Calculated properties

NiAg₇ (No. 225); DFT-PBEsol; enthalpy of formation 0.10 eV atom⁻¹